Calculated properties

Task: estimate the DFT (r2SCAN) result for a (110)-oriented surface of L12 ZrIr3 [Pm-3m, cubic].
Answer: work function Φ 4.4 eV